{"formula": "Cs₃Pr₂SmSe₆", "sg": "#12", "xc": "r2SCAN+rVV10", "average volume per atom [A^3/atom]": 34}
{"formula": "SrAg₂Ge₂", "sg": "#139", "xc": "r2SCAN meta-GGA", "ħω_max [meV]": 29}
{"formula": "Sn₅S₆Se₄", "sg": "#12", "case": "two-dimensional (2D) nanosheet, number of layers: 2", "xc": "PET-OMat-S+D3(BJ) (machine-learned potential)", "energy of cleavage [J/m²]": 0.3}
{"formula": "CuZn₂AlSe₄", "sg": "#121", "case": "missing zinc atom (V_Zn), at the allowed chemical potentials that minimize its formation energy", "xc": "r2SCAN with HSE06 band edges", "remark": "further charges may be stable", "E_form (EF at midgap) [eV]": 0.50}
{"formula": "Cu₂Au₅Ga", "sg": "#139", "xc": "r2SCAN meta-GGA", "σ_abs/V for a small spherical nanoparticle in water at λ = 400–700 nm [μm²/μm³]": 23, "σ_abs/V for a small spherical nanoparticle in water at λ = 700–1350 nm [μm²/μm³]": 2.5}
{"formula": "Ag₂CuSbTe₄(211) surface", "sg": "#121", "xc": "r2SCAN+rVV10", "surface formation energy [J/m²]": 0.3}
{"formula": "V₃S₄", "sg": "#12", "case": "for T = 600 K", "xc": "r2SCAN meta-GGA", "heat-carrier mean free path (median) [nm]": 25, "median group velocity of heat-carrying phonons [km/s]": 3.5, "median lifetime of the phonons responsible for heat conduction [ps]": 6.9}
{"formula": "LiTlCe2Br8", "sg": "P2/m", "xc": "r2SCAN+U", "formation energy from the elements [eV per atom]": -1.9}
{"formula": "Cu4AgBi", "sg": "F-43m", "xc": "r2SCAN meta-GGA", "elastic stiffness C11 [GPa]": 158, "elastic stiffness C12 [GPa]": 90.8, "elastic stiffness C44 [GPa]": 42.9}
{"formula": "La₆GaSi₂(011) surface", "sg": "#71", "xc": "r2SCAN+rVV10", "surface formation energy [J/m²]": 1.1}
{"formula": "Ir10CoNi", "sg": "I4/mmm", "xc": "LAK", "net spin moment [μ_B/atom]": 0.3}
{"formula": "Ru₂NiAl₃", "sg": "#123", "xc": "HSE06 hybrid DFT", "formation energy from the elements [eV per atom]": -0.8}
{"formula": "CrPS4", "sg": "C2/m", "case": "at 600 K", "xc": "r2SCAN+rVV10", "κ_lat [W/mK]": 4.9, "κ_lat without phonon-isotope scattering [W/mK]": 5.0, "phonon thermal conductivity for a grain size of 100 nm [W/mK]": 3.4, "lattice thermal diffusivity αL [mm²/s]": 2.5, "CV per unit volume [MJ/(m³ K)]": 1.95, "heat-capacity-weighted mean anharmonic linewidth relative to frequency (%)": 1.5}
{"formula": "SrCo₂(AsO₄)₂", "sg": "#148", "xc": "r2SCAN+U", "in-plane (ab) hole effective mass [m0]": 11}
{"formula": "CaMgSi", "sg": "Pnma", "xc": "r2SCAN meta-GGA", "percent change in lattice parameter a per 1% change in volume": 0.34, "relative change in lattice constant b (%) for a volume expansion of 1%": 0.28, "percentage change in lattice constant c for a volume change of 1%": 0.38}
{"formula": "Mn₆NiGaN₂", "sg": "#225", "xc": "r2SCAN meta-GGA", "Vzz at the Mn nucleus [×10²¹ V/m²]": -5.95, "EFG asymmetry parameter η at the Mn site": 0.70, "absolute value of the nuclear quadrupole coupling constant of manganese [MHz]": 47.5, "position of the highest-frequency peak in the manganese NQR spectrum [MHz]": 13.2, "Vzz at the Ni nucleus [×10²¹ V/m²]": 0.00, "Vzz at the Ga nucleus [×10²¹ V/m²]": 0.00}
{"formula": "Fe₁₁O₁₂", "sg": "#2", "xc": "r2SCAN+U", "formation energy from the elements [eV per atom]": -1.5}
{"formula": "BaCa₂Ge₄", "sg": "#71", "xc": "r2SCAN meta-GGA", "5d-projected local density of states at the Fermi level per eV per barium atom": 0.26, "3d-projected local density of states at the Fermi level per eV per calcium atom": 0.34, "4s-projected local density of states at the Fermi level per eV per germanium atom": 0.054, "4p-projected local density of states at the Fermi level per eV per germanium atom": 0.34}
{"formula": "CaMgAuGa", "sg": "#12", "xc": "r2SCAN meta-GGA", "ε2^inter(0.5 eV)": 74, "ε2^inter(0.75 eV)": 51, "ε2^inter(1 eV)": 39, "ε2^inter(1.25 eV)": 31, "ε2^inter(1.5 eV)": 22, "ε2^inter(2 eV)": 15}
{"formula": "ZnSn0.125Si0.875As2", "sg": "I-42d", "case": "random alloy", "xc": "HSE06 hybrid DFT", "theoretical band gap with SOC [eV]": 1.66}
{"formula": "Sb2F7", "sg": "P21/m", "case": "interstitial H, in the growth that favours it most", "xc": "r2SCAN+rVV10 with HSE06 band edges", "formation energy at the VBM for charge state +1 [eV]": -1.66, "formation energy at the VBM for charge state -1 [eV]": 4.53}
{"formula": "Hf₂MnSi₂", "sg": "#127", "xc": "r2SCAN meta-GGA", "DOS at EF with SOC [per eV per atom]": 0.43, "binding energy per atom relative to free atoms (SOC included) [eV per atom]": 5.64}
{"formula": "RaP₃", "sg": "#12", "xc": "r2SCAN+rVV10", "electron effective mass [m0]": 0.48}
{"formula": "TiAu₄", "sg": "#87", "xc": "DFT (PBEsol)", "remark": "without LO-TO splitting", "maximum zone-center phonon frequency (no LO-TO splitting) [cm⁻¹]": 208}